* YPd7Si2 (space group I4/mmm): r2SCAN free-carrier plasma frequency 4.17 eV, RMS Fermi velocity 6.45 ×10⁵ m/s, electrical resistivity times electron MFP 19.3 ×10⁻¹⁶ Ω m², minimum plasma frequency 3.91 eV, largest intraband plasma frequency 4.30 eV, ρ × λ (best axis) 18.4 ×10⁻¹⁶ Ω m²